Within r²SCAN, Sc₂Pd₆B (R3̄m, no. 166) is found to have a mean atoms-in-molecules (AIM) basin volume for Sc of 10.4 Å3, a mean atoms-in-molecules (AIM) basin volume for Pd of 18.0 Å3 and a mean atoms-in-molecules (AIM) basin volume for B of 6.1 Å3.
Within r²SCAN+rVV10, amorphous GeTeSeS (atomic ratio Ge:Te:Se:S = 16:42:29:13) (remark: a learned potential made the glass) is found to have a harmonic phonon specific heat at 100 K of 0.194 J/g·K, a harmonic phonon specific heat at 150 K of 0.226 J/g·K, a harmonic phonon specific heat at 200 K of 0.242 J/g·K, a harmonic phonon specific heat at 250 K of 0.251 J/g·K, a harmonic phonon specific heat at room temperature of 0.257 J/g·K and a harmonic phonon specific heat at 400 K of 0.262 J/g·K.
Within r²SCAN, BaCu₂S₂ (I4/mmm, no. 139) is found to have a magnetic moment of 0.00 μ_B/atom.
Sr₂CaGeO (P4/mmm, no. 123) was studied in r²SCAN, where its volume per atom equals 24.1 Å3/atom.